Computed values

crystal, symmetry, case, theory, remark, result
Ag₂TcCl₄F₂, C2/m, -, r2SCAN+rVV10, -, distance to the convex hull 75 meV/atom; energy of cohesion 3.41 eV atom⁻¹; D_calc 4.97 g/cm3
orthorhombic PdS2, Pbca, holes, r2SCAN+SOC, "The undoped crystal's own electrons and holes change the coefficient by 10 μV/K or more up to 10¹⁹ per cm³ at 300 K, up to 10²⁰ at 600 K and up to 10²⁰ at 900 K, and the second set's often at heavier doping and lower temperature too. Those values, of which some even have their sign reversed, hang on the gap, and on giving electrons and holes the same relaxation time. r2SCAN usually makes a gap too narrow. HSE06 gives these bands a gap of 0.86 eV", Seebeck coefficient S at T = 900 K and doping concentration 1e+18 cm⁻³ -21 uV/K; Seebeck coefficient S at T = 900 K and doping concentration 1e+19 cm⁻³ -14 uV/K; Seebeck coefficient S at T = 900 K and doping concentration 1e+20 cm⁻³ 51 uV/K; Seebeck coefficient S at T = 900 K and doping concentration 1e+21 cm⁻³ 75 uV/K
silver gold aluminum oxide AgAuAl₂O₄, P6̄m2, conduction-band electrons, HSE06+SOC, -, Seebeck coefficient S at T = 600 K and doping concentration 1e+18 cm⁻³ -548 uV/K; Seebeck coefficient S at T = 600 K and doping concentration 1e+19 cm⁻³ -351 uV/K; Seebeck coefficient S at T = 600 K and doping concentration 1e+20 cm⁻³ -168 uV/K
Rb2PaCl6, P-3m1, -, r2SCAN+rVV10, -, "Rb 4p orbital occupancy per atom 6.0; rubidium 4p band centre (filled states only, valence band top at zero) -11.59 eV; Pa 6d orbital occupancy per atom 2.2; Pa 5f orbital occupancy per atom 1.8; protactinium 5f band centre (filled states only, valence band top at zero) -1.67 eV; Cl 3p orbital occupancy per atom 5.4"
I4/mcm V5Si3(100) on I41md NbAs(001), -, -, r2SCAN+rVV10, -, shortest interatomic distance across the interface 2.56 angstrom
Mg₄Te₃Se, Amm2, -, DFT-HSE06, -, theoretical lowest direct band-gap energy E_dir 2.760 eV
fcc praseodymium, -, -, DFT-r2SCAN, -, number of interstitial electrons per formula unit 0.03
cadmium diarsenide, I4₁22, +1.6% uniaxial deformation along [001], DFT-PBEsol, -, minimum optical phonon frequency ω_min at the Γ point (imaginary modes negative) 48.19 cm⁻¹
PbB₂SeS₃, C2, -, DFT-PBEsol, -, average high-frequency dielectric constant 8.578; zero-frequency electronic refractive index (directional average) 2.929
Tb-Ni-Sn compound Tb₃Ni₆Sn₅, Immm, -, DFT-r2SCAN, -, bulk modulus B0 112 GPa
Ca-Ag-In compound CaAg₂In₂, C2/m, -, DFT-r2SCAN, -, electric field gradient (EFG) Vzz at calcium nuclei 2.51 ×10²¹ V/m²; Ca-site field-gradient asymmetry parameter 0.79; Ca quadrupolar coupling constant CQ (absolute value) 2.48 MHz; position of the highest-frequency peak in the calcium NQR spectrum 0.496 MHz; electric field gradient (EFG) Vzz at silver nuclei 11.5 ×10²¹ V/m²; Ag-site field-gradient asymmetry parameter 0.08
La-Co-Pd compound La₆CoPd₂, P2₁/c, -, DFT-r2SCAN, -, heat of formation -0.37 eV atom⁻¹
Ca2ZrO4, Pbam, interstitial Na, "the study of a defect (r2SCAN, against HSE06's band edges, with one trapped carrier's self-interaction removed)", -, "defect formation energy E_f (EF at midgap, most favorable chemical potentials) 0.65 eV; formation energy of the interstitial with the Fermi level at midgap, referenced to the pure element 0.65 eV"
Li2Tl2NpSe4, C2/m, -, r2SCAN+rVV10 shifted to the HSE06 gap, -, principal refractive index at 589 nm (axis inclined 21° to c) 2.93; refractive index along the b axis at 589 nm 3.05; principal refractive index at 589 nm (42° from a) 3.13
gadolinium copper oxide GdCuO₂, P6₃/mmc, -, DFT-r2SCAN, -, dω/dP of the highest-frequency phonon 6.9 cm-1/GPa; Gruneisen parameter of the highest phonon mode 1.14; lowest mode Grüneisen constant from 50 cm-1 upwards -0.5; K0 120 GPa
Rb3PuV2O8, P-3m1, -, DFT-r2SCAN, -, Pu magnetic moment 4.29 Bohr magnetons; V magnetic moment 0.06 Bohr magnetons
MgTaIr2, I4/mmm, "(112) surface, ending in MgTaIr2 over MgTaIr2", DFT-r2SCAN, -, average surface stress (fxx + fyy)/2 (positive in tension) 2.9 N/m
barium tin nitride Ba₃Sn₂N₂, P2₁/m, -, r2SCAN+rVV10, -, electronic density of states at the Fermi level N(EF) 0.18 per eV per atom
barium vanadium oxide Ba₃V₂O₇, I4/mmm, -, PET-OMat-S (machine-learned potential), -, minimum optical phonon frequency ω_min at the Γ point (imaginary modes negative) 65.01 cm⁻¹
Sc-Pd-Pt-Zn compound Sc₄PdPt₂Zn, R3̄m, -, DFT-r2SCAN, -, maximum ρλ over the transport axes 12.8 ×10⁻¹⁶ Ω m²
CmI2Cl, C2/m, -, r2SCAN+rVV10, -, NV (300 K) 5e+19 cm^-3; E(VB) − E(VB−1) in the spin channel of the valence-band maximum 0.29 eV
Mg-Pd-Sn compound Mg₂Pd₈Sn, C2/m, -, DFT-r2SCAN, -, maximum ρλ over the transport axes 21.7 ×10⁻¹⁶ Ω m²
actinium zinc germanide Ac₃ZnGe, C2/m, -, DFT-r2SCAN, -, D_calc 7.99 g/cm3
Ce-Pd-Ga compound CePd₂Ga, Pnma, -, DFT-r2SCAN, -, electric field gradient (EFG) Vzz at palladium nuclei -8.33 ×10²¹ V/m²; Pd-site field-gradient asymmetry parameter 0.85; Pd quadrupolar coupling constant CQ (absolute value) 133 MHz; position of the highest-frequency peak in the palladium NQR spectrum 36.0 MHz; electric field gradient (EFG) Vzz at gallium nuclei 5.68 ×10²¹ V/m²; Ga-site field-gradient asymmetry parameter 0.08